Calculated properties

At the r²SCAN level, CsCl-type LiPd (Pm-3m) shows a magnetic moment per formula unit of 0.00 μB. According to r²SCAN+rVV10, TiCoIrAl (P4_222) (remark: another spin order may be lower) has a net moment per formula unit of 1.00 μB. At the r²SCAN+rVV10 level, TaMn2S6 (C2/m) (remark: other calculations of this phase find no net moment) shows a net moment of 5.23 μB/formula unit. According to r²SCAN, Sr2CaBe3Ge3 (P-6m2) has a magnetic moment per formula unit of 0.00 μB. At the r²SCAN level, HfTaAlC (P-6m2) shows a net moment per formula unit of 0.00 μB. According to r²SCAN, Al4CON2 (I-42m) has a net magnetisation of 0.00 μB per formula unit. According to r²SCAN, KGaTe2 (I4/mcm) has a magnetic moment of 0.00 μB per formula unit. According to r²SCAN+U, YbCrTeO6 (P2_12_12) has a total spin moment of 0.00 μB per formula unit.